compound, space group, theory, result
La4GeTe4, Cmce, r2SCAN+D4, cell volume V (Z = 4) 1162 Å³
AgAs2Na5, R-3m, hybrid DFT (HSE06), "cell volume V (hexagonal axes, Z = 3) 571.2 Å³"
B2 ScAg, Pm-3m, DFT (PBE), unit cell volume 40.66 Å³; number of atoms in the cell 2
BST50, Fm-3m, DFT (PBE), volume of the unit cell 510.7 Å³; number of atoms in the cell 40
Cu3Ge2Y, P4/nmm, DFT (r2SCAN), conventional cell volume 380.2 Å³; number of atoms in the cell 24
GaNRhSr2, P4/mmm, optPBE-vdW, unit-cell volume (Z = 1) 113.5 Å³
bismuth oxytelluride, I4/mmm, PET-OMAD-S (machine-learned potential), conventional cell volume 198.4 Å³; number of atoms in the cell 10
CaF5LaOPb, P3m1, PBE0, unit cell volume 141.3 Å³; number of formula units Z 1; volume per atom 15.70 Å³
SnSr2, P-62m, r2SCAN+rVV10, unit cell volume 342.7 Å³; number of formula units Z 3; volume per atom 38.08 Å³
Hf3Se8Ta, R-3m, r2SCAN+D3(BJ), volume of the unit cell (hexagonal axes) 890.9 Å³; number of formula units Z 3; volume per atom 24.75 Å³
CsLiO, Cmce, r2SCAN+rVV10, unit cell volume (Z = 8) 463.4 Å³
Al2LaO6Y, P-3m1, DFT (PBEsol), conventional cell volume (10 atoms) 124.9 Å³; volume per atom 12.49 Å³
TaVW, Imma, r2SCAN+rVV10, cell volume 191.5 Å³; number of atoms in the cell 12
Sb4Sn3, P6_3/m, MACE-MPA-0 (machine-learned potential), cell volume 410.2 Å³; number of formula units Z 2
CoN2OSr3, P4/mmm, DFT (r2SCAN), unit cell volume 127.0 Å³; number of atoms in the cell 7; volume per atom 18.14 Å³
Ga3Ni, P-3m1, DFT (r2SCAN), unit-cell volume 63.76 Å³; number of formula units Z 1